Simulation summary

## Cu1 La1 Mg1 (space group Pmma)
DFT-r2SCAN results
unscreened plasma energy of the conduction electrons: 3.02 eV
lowest bare plasma energy over all polarisations: 2.75 eV
lowest plasmon energy ħω_pl: 11.22 eV
−Re(ε)/Im(ε) at a wavelength of 633 nm: 0.57
fraction of incident sunlight absorbed by an opaque specimen: 35 %
T_vis of a 10 nm film: 31 %

## As4 Hf1 Pd4 Ti1 Zr1 (space group Pm)
HSE06 + spin-orbit coupling results
intrinsic conductivity per relaxation time σ/τ at 300 K along the least conductive axis: 8.2 ×10¹⁸ per Ω m s
intrinsic conductivity per relaxation time σ/τ at 600 K along the least conductive axis: 9.2 ×10¹⁸ per Ω m s
intrinsic conductivity per relaxation time σ/τ at 900 K along the least conductive axis: 11 ×10¹⁸ per Ω m s

## Y10Ge3As3 (space group P-62m)
DFT-r2SCAN results
net spin moment: 0.0 Bohr magnetons per atom

## Cu2 Ge1 Mg1 Te4 (space group I-42m)
r2SCAN+rVV10 results
nearest-neighbour bond length d(Cu–Te): 2.56 Å
nearest-neighbour bond length d(Ge–Te): 2.63 Å
nearest-neighbour bond length d(Mg–Te): 2.79 Å

## indium oxide (In2O3) (space group Pbcn)
DFT-r2SCAN results
static relative permittivity: 14

## Ba3Zn2Si4 (space group C2/m)
DFT-r2SCAN results
plasma frequency: 1.98 eV
vF,rms: 4.06 ×10⁵ m/s
product of electrical resistivity ρ and carrier mean free path λ: 54.7 ×10⁻¹⁶ Ω m²
minimum plasma frequency: 1.03 eV
maximum plasma energy ħω_p: 2.52 eV
ρλ along the most favorable axis: 38.3 ×10⁻¹⁶ Ω m²

## Bi5 S7 (space group C2/m), neutral S vacancy defect (Vac_S), under S-rich conditions, 4i site with fractional coordinates 0.05, 0, 0.78
r2SCAN+rVV10 results
remark: Another defect let the crystal relax to a form that is 8 meV per atom lower, so the crystal may be unstable, though in a metal so small a gain may come from the sampling of k-points
defect formation energy without geometry optimisation: 2.12 eV

## Au1 Ni8 (space group I4/mmm)
DFT-r2SCAN results
real part of the dielectric function at 633 nm: -18
imaginary part of the dielectric constant at a wavelength of 633 nm: 20